CsCuZnS2 in I-4m2, element: Cu; PBEsol, harmonic; ratio of upper to lower edge frequency of the lowest phonon band gap (PBEsol, 1 if no gap) 1.35; ZPE (PBEsol) 27.5 meV/atom; S_vib (298 K, PBEsol) 195.5 J/(mol K); harmonic lattice specific heat at 298 K computed with the PBEsol functional 118.0 J/(mol K); phonon band centre of the Cu sublattice (DFT-PBEsol) 90 1/cm; PBEsol rms displacement of Cu along one axis at 298 K 0.150 angstrom
Y₃AlBr₃ in Pm3̄m, No. 221, element: Y; PBEsol, harmonic; ratio of upper to lower edge frequency of the lowest phonon band gap (PBEsol, 1 if no gap) 1.63; ZPE (PBEsol) 26.3 meV/atom; S_vib (298 K, PBEsol) 273.7 J/(mol K); phonon band centre of the Y sublattice (DFT-PBEsol) 130 1/cm; PBEsol average force constant of yttrium 102 N/m; PBEsol rms displacement of Y along one axis at 0 K 0.0413 angstrom
MgZrF6 in Fm-3m, temperature: 300; self-consistent phonons (a learned potential corrected by r²SCAN, on DFT's structure as the potential relaxed it when warm); vibrational entropy at 300 K from SCPH with an r2SCAN-corrected machine-learning potential 196.8 J/(mol K)
zircon-type YVO₄; PET-OMAD-S (machine-learned potential); lowest optical phonon frequency at Γ (imaginary shown as negative) 102.3 1/cm; mean coefficient of linear thermal expansion at T = 300 K 4.078 ppm/°C; Gruneisen gamma at 300 K 0.681; heat capacity at 300 K under constant pressure 112.26 J/(mol K); entropy S at T = 298.15 K 116.16 J/(mol K) [experiment: linear thermal expansion coefficient = 7.3 10⁻⁶/K, heat capacity = 115 J/(mol K) (zircon, 298 K)]
LiCoF4 in Cmmm; a learned potential, harmonic, at constant volume, on a structure that the potential relaxed and DFT didn't; harmonic heat capacity at 298 K by a learned potential 122.4 J/(mol K)
AuCu3-type Pd₃Lu; PET-OMAD-S (machine-learned potential); lowest optical phonon frequency at Γ (imaginary shown as negative) 119.4 1/cm; mean coefficient of linear thermal expansion at T = 300 K 8.594 ppm/°C; Gruneisen gamma at 300 K 1.594; heat capacity at 300 K under constant pressure 98.32 J/(mol K); entropy S at T = 298.15 K 164.16 J/(mol K)
antifluorite Mg₂Pb; PBEsol; lowest optical phonon frequency at Γ (imaginary shown as negative) 173.2 1/cm; mean coefficient of linear thermal expansion at T = 300 K 18.88 ppm/°C; Gruneisen gamma at 300 K 1.482; heat capacity at 300 K under constant pressure 73.38 J/(mol K); entropy S at T = 298.15 K 114.60 J/(mol K) [experiment: linear thermal expansion coefficient = 21.5 10⁻⁶/K (298 K), heat capacity = 72.43 J/(mol K) (300 K), standard entropy = 119.3 J/(mol K) (298 K)]
Sc₂SeS₂ in C2/m, No. 12, temperature: 300; self-consistent phonons (a learned potential corrected by r²SCAN, on DFT's structure as the potential relaxed it when warm); vibrational entropy at 300 K from SCPH with an r2SCAN-corrected machine-learning potential 141.0 J/(mol K); dynamical stabilization temperature (SCPH, r2SCAN-corrected potential) 0.0 K
CsCl-type MgRh; PBEsol, quasi-harmonic to first order, at constant pressure, with the electrons' part, if any; isobaric heat capacity Cp at 300 K (PBEsol) 47.4 J/(mol K)
Th₂O₂NH in P4̄m2, No. 115; PBEsol, harmonic; ratio of upper to lower edge frequency of the lowest phonon band gap (PBEsol, 1 if no gap) 1.14; ZPE (PBEsol) 76.1 meV/atom; S_vib (298 K, PBEsol) 118.8 J/(mol K); harmonic lattice specific heat at 298 K computed with the PBEsol functional 108.0 J/(mol K)
ThAlGeSi in Cmcm, No. 63; PET-OMat, quasi-harmonic to first order, at constant pressure (on a structure that the potential relaxed and DFT didn't); heat capacity at constant pressure at 300 K by a learned potential 94.4 J/(mol K)
Li₃Pd₂ in R3̄m, No. 166; r²SCAN, harmonic, at constant volume; r2SCAN harmonic phonon heat capacity at 298 K 110.0 J/(mol K)